Computed values

r2SCAN predicts that ScMg4Rh5 (P4/mmm) has an absorption of a small sphere in water (400 to 700 nm) of 25 μm²/μm³ and an absorption of a small sphere in water (700 to 1350 nm) of 6.5 μm²/μm³.
r2SCAN+rVV10 gives Zr$_{3}$Te$_{4}$ (P6$_{3}$/m) an absorption of a small sphere in water (400 to 700 nm) of 17 μm²/μm³ and an absorption of a small sphere in water (700 to 1350 nm) of 11 μm²/μm³.
r2SCAN predicts that Sc8PSe3S3 (R-3m) has an absorption of a small sphere in water (400 to 700 nm) of 31 μm²/μm³ and an absorption of a small sphere in water (700 to 1350 nm) of 8.5 μm²/μm³.
r2SCAN gives Ga$_{3}$PdBa$_{2}$ (Fmmm) an absorption of a small sphere in water (400 to 700 nm) of 31 μm²/μm³ and an absorption of a small sphere in water (700 to 1350 nm) of 4.9 μm²/μm³.